Calculations on NaHI2 (Pnma) with r2SCAN+rVV10 yield a mean atoms-in-molecules (AIM) basin volume for Na of 10.1 Å³, a mean atoms-in-molecules (AIM) basin volume for H of 5.5 Å³ and a mean atoms-in-molecules (AIM) basin volume for I of 53.4 Å³.